Simulation summary

formula	space group	method	result
KBaHg2Sn2	P-6m2	r2SCAN	ρ_calc 7.37 g/cm^3; signed distance to the hull of all other phases (positive above) 65 meV atom⁻¹; crystal binding energy relative to isolated atoms 2.16 eV atom⁻¹; density of states at the Fermi level 0.39 per eV per atom
Fe5V3O12	R3	r2SCAN+U	ΔE_f -2.00 eV atom⁻¹